Computed values

Q: What does DFT (PBE) give for rhombohedral BiAlO3?
A: The cell volume V (hexagonal axes) is 343.5 Å³, the number of formula units Z is 6 and the volume per atom is 11.45 Å³.

Q: What does DFT (PBEsol) give for Fe3Si2 (R-3m)?
A: The cell volume V (hexagonal axes, 30 atoms) is 362.7 Å³.

Q: What does DFT (PBE) give for Sr2ZrHfO6 (Pmm2, #25)?
A: The unit cell volume is 144.1 Å³ and the number of atoms in the cell is 10.

Q: What does MACE-MPA-0 (machine-learned potential) give for LiIn (Pm-3m, #221)?
A: The unit cell volume (2 atoms) is 39.08 Å³.

Task: estimate the DFT (PBE) result for MgZnSn2O6 (R3, #146).
Answer: unit cell volume (hexagonal axes) 362.1 Å³ and number of formula units Z 3

Task: estimate the DFT (r2SCAN) result for MAX-phase Nb2GeC.
Answer: unit cell volume 114.8 Å³ and number of formula units Z 2

Task: estimate the MACE-MPA-0 (machine-learned potential) result for RhO2 (P42/mnm).
Answer: volume of the unit cell 65.55 Å³, number of atoms in the cell 6 and volume per atom 10.93 Å³

Task: estimate the DFT (r2SCAN) result for LaY(BO3)2 (Pmn21).
Answer: unit-cell volume 231.0 Å³ and number of atoms in the cell 20